With r2SCAN+rVV10, we obtain for monoclinic BrClSn in Cm, No. 8 a net moment per formula unit of 0.00 μB.

Calculations on tetragonal Si₁₅Tc₆W₂Zn in I4mm, No. 107 with DFT-r2SCAN yield a magnetic moment of 0.00 μB per formula unit.

With DFT-HSE06, we obtain for orthorhombic DyO₄W in Cmmm, No. 65 (remark: another spin order may be lower) a net moment of 4.00 μB per formula unit.

Calculations on trigonal CoF₄Se₂Y₂ in P3m1, No. 156 with r2SCAN+rVV10 yield a magnetic moment per formula unit of 0.00 μB.

With DFT-PBEsol, we obtain for tetragonal Co₂Fe₃Ni in P4/mmm, No. 123 a magnetic moment of 12.28 μB per formula unit.

With r2SCAN+rVV10, we obtain for monoclinic O₁₄S₂Sb₂Te in C2/m, No. 12 a total magnetic moment of 0.00 μB/formula unit.

With DFT-r2SCAN, we obtain for tetragonal In₂N₄SiZn in I4̄2m, No. 121 a net moment per formula unit of 0.00 μB.

Calculations on monoclinic HfLu₂ in C2/m, No. 12 with DFT-r2SCAN yield a net magnetic moment per formula unit of 0.54 μB.